DFT results

CaCoP (No. 62) / r²SCAN / unit cell volume (12 atoms): 219.0 Å³ / volume per atom: 18.25 Å³
NdIrGe (Pnma) / GGA-PBE / volume of the conventional unit cell: 243.0 Å³ / number of formula units Z: 4